r²SCAN gives ZnAl2SnSb4 in I-42m a cell volume of 487.8 Å³ and a number of atoms in the cell of 16.
r²SCAN predicts that TaSbO5 in P-1, triclinic has a cell volume of 165.5 Å³, a number of formula units Z of 2 and a volume per atom of 11.82 Å³.
r²SCAN gives PdLaLi in P-62m, hexagonal a cell volume of 202.9 Å³, a number of atoms in the cell of 9 and a volume per atom of 22.54 Å³.
MACE-MPA-0 (machine-learned potential) predicts that scandium orthoniobate (ScNbO4) in P-4m2, tetragonal has a cell volume (Z = 1) of 65.29 Å³.
r²SCAN predicts that Ho7Co4InGe12 in P4/m has a cell volume (Z = 1) of 439.2 Å³ and a volume per atom of 18.30 Å³.
GGA-PBEsol predicts that Bi3CuAuCo in P-3m1, trigonal has a cell volume of 255.4 Å³ and a number of atoms in the cell of 12.
HSE gives LiCo2Si in Fm-3m, cubic a cell volume of 155.8 Å³ and a number of atoms in the cell of 16.
GGA-PBE predicts that Te2MoO9 in P-3m1, trigonal has a cell volume of 166.0 Å³, a number of formula units Z of 1 and a volume per atom of 13.83 Å³.